Computed values

r²SCAN run on Sc3AgAl2 (P4/mmm, #123) finished: E_hull = 10 meV/atom, cohesive energy = 4.09 eV per atom, total DOS at the Fermi energy = 0.67 per eV per atom, γ_bare = 9.48 mJ/(mol K²), ρ = 4.20 g/cc
r²SCAN run on Y5Os4Si14 (P21/c, #14) finished: E_hull = 0.0 meV/atom, cohesive energy = 5.82 eV per atom, total DOS at the Fermi energy = 0.32 per eV per atom, γ_bare = 17.5 mJ/(mol K²), ρ = 6.57 g/cc, formation energy per atom including spin-orbit coupling = -0.667 eV per atom
r²SCAN run on La3Al2Sn4 (C2/m, #12) finished: E_hull = 66 meV/atom, cohesive energy = 4.19 eV per atom, total DOS at the Fermi energy = 0.52 per eV per atom, γ_bare = 10.98 mJ/(mol K²), ρ = 6.15 g/cc, formation energy per atom including spin-orbit coupling = -0.636 eV per atom
r²SCAN run on LaPdP (P63/mmc) finished: E_hull = 0.0 meV/atom, cohesive energy = 5.25 eV per atom, total DOS at the Fermi energy = 0.16 per eV per atom, γ_bare = 1.14 mJ/(mol K²), ρ = 7.23 g/cc
r²SCAN run on NbVCu2Ge4 (P4mm, #99) finished: E_hull = 36 meV/atom, cohesive energy = 4.49 eV per atom, total DOS at the Fermi energy = 0.23 per eV per atom, γ_bare = 4.32 mJ/(mol K²), ρ = 8.01 g/cc
r²SCAN run on YFe3Al9 (C2/m, #12) finished: E_hull = 0.0 meV/atom, cohesive energy = 4.22 eV per atom, total DOS at the Fermi energy = 0.33 per eV per atom, γ_bare = 10.0 mJ/(mol K²), ρ = 4.24 g/cc
r²SCAN run on Mg3Mn2Ga (Fd-3m, #227) finished: E_hull = 0.0 meV/atom, cohesive energy = 2.53 eV per atom, total DOS at the Fermi energy = 0.38 per eV per atom, γ_bare = 5.40 mJ/(mol K²), ρ = 3.78 g/cc
r²SCAN run on Cu3TiS4 (I-42m) finished: E_hull = 30 meV/atom, cohesive energy = 4.26 eV per atom, total DOS at the Fermi energy = 0.75 per eV per atom, γ_bare = 14.16 mJ/(mol K²), ρ = 4.14 g/cc
r²SCAN run on niobium hemicarbide (Nb2C) (Pbcn, #60) finished: E_hull = 17 meV/atom, cohesive energy = 7.40 eV per atom, total DOS at the Fermi energy = 0.38 per eV per atom, γ_bare = 2.70 mJ/(mol K²), ρ = 7.80 g/cc [observed: Nb2C (hexagonal, P63/mmc): cohesive energy = 8.1 eV per atom (atomization energy from thermochemical data at 298 K); Nb2C (orthorhombic): Sommerfeld coefficient = 0.84 mJ/(mol K²) (low-temperature specific heat); Nb2C (phase not stated): density = 7.85 g/cm³ (X-ray)]
r²SCAN+rVV10 run on K2TlCuCl5 (P4/mmm, #123) finished: E_hull = 24 meV/atom, cohesive energy = 3.20 eV per atom, total DOS at the Fermi energy = 0.23 per eV per atom, γ_bare = 4.95 mJ/(mol K²), ρ = 3.65 g/cc, formation energy per atom including spin-orbit coupling = -1.527 eV per atom
r²SCAN run on Cu3Mn3Te8 (R-3m, #166) finished: E_hull = 35 meV/atom, cohesive energy = 3.09 eV per atom, total DOS at the Fermi energy = 0.57 per eV per atom, γ_bare = 18.9 mJ/(mol K²), ρ = 6.47 g/cc, formation energy per atom including spin-orbit coupling = -0.271 eV per atom
r²SCAN run on CaIrZnGe2 (I-4m2, #119) finished: E_hull = 90 meV/atom, cohesive energy = 4.16 eV per atom, total DOS at the Fermi energy = 0.49 per eV per atom, γ_bare = 5.75 mJ/(mol K²), ρ = 8.10 g/cc, formation energy per atom including spin-orbit coupling = -0.470 eV per atom
r²SCAN run on Zr5Mo (P4/mmm) finished: E_hull = 96 meV/atom, cohesive energy = 5.62 eV per atom, total DOS at the Fermi energy = 1.50 per eV per atom, γ_bare = 21.18 mJ/(mol K²), ρ = 7.01 g/cc
r²SCAN run on Sr2Rh2Ga (C2/c, #15) finished: E_hull = 0.0 meV/atom, cohesive energy = 3.99 eV per atom, total DOS at the Fermi energy = 0.38 per eV per atom, γ_bare = 4.55 mJ/(mol K²), ρ = 6.52 g/cc
r²SCAN run on Ca2Cu (C2/m, #12) finished: E_hull = 29 meV/atom, cohesive energy = 2.74 eV per atom, total DOS at the Fermi energy = 0.73 per eV per atom, γ_bare = 5.19 mJ/(mol K²), ρ = 2.66 g/cc
r²SCAN run on LaTbOs2P2O2 (P4mm) (remark: 4f levels left out) finished: E_hull = 4 meV/atom, total DOS at the Fermi energy = 0.19 per eV per atom, γ_bare = 3.52 mJ/(mol K²), ρ = 9.65 g/cc, formation energy per atom including spin-orbit coupling = -2.077 eV per atom
r²SCAN run on Mn4CoRu (Cmmm, #65) finished: E_hull = 80 meV/atom, cohesive energy = 4.09 eV per atom, total DOS at the Fermi energy = 0.52 per eV per atom, γ_bare = 7.32 mJ/(mol K²), ρ = 7.96 g/cc
r²SCAN+rVV10 run on La6PtAs2 (P-62m) finished: E_hull = 68 meV/atom, cohesive energy = 5.23 eV per atom, total DOS at the Fermi energy = 0.79 per eV per atom, γ_bare = 16.74 mJ/(mol K²), ρ = 7.69 g/cc, formation energy per atom including spin-orbit coupling = -1.046 eV per atom
r²SCAN run on L21 Co2NbGa finished: E_hull = 0.0 meV/atom, cohesive energy = 5.03 eV per atom, total DOS at the Fermi energy = 0.20 per eV per atom, γ_bare = 1.88 mJ/(mol K²), ρ = 8.96 g/cc
r²SCAN run on Sr3Pd7Ga2 (R-3m, #166) finished: E_hull = 0.0 meV/atom, cohesive energy = 4.05 eV per atom, total DOS at the Fermi energy = 0.32 per eV per atom, γ_bare = 9.1 mJ/(mol K²), ρ = 8.14 g/cc
r²SCAN run on CaPtSi (Pnma) finished: E_hull = 61 meV/atom, cohesive energy = 5.15 eV per atom, total DOS at the Fermi energy = 0.44 per eV per atom, γ_bare = 3.12 mJ/(mol K²), ρ = 7.82 g/cc, formation energy per atom including spin-orbit coupling = -0.998 eV per atom
r²SCAN run on ScRuCuGa (F-43m, #216) finished: E_hull = 109 meV/atom, cohesive energy = 4.65 eV per atom, total DOS at the Fermi energy = 0.53 per eV per atom, γ_bare = 5.04 mJ/(mol K²), ρ = 7.89 g/cc
r²SCAN run on SrV4O8 (C2/m, #12) finished: E_hull = 83 meV/atom, cohesive energy = 6.06 eV per atom, total DOS at the Fermi energy = 0.12 per eV per atom, γ_bare = 3.6 mJ/(mol K²), ρ = 4.01 g/cc
r²SCAN run on MgPtCu2 (I-4m2, #119) finished: E_hull = 89 meV/atom, cohesive energy = 4.16 eV per atom, total DOS at the Fermi energy = 0.25 per eV per atom, γ_bare = 2.32 mJ/(mol K²), ρ = 10.53 g/cc, formation energy per atom including spin-orbit coupling = -0.350 eV per atom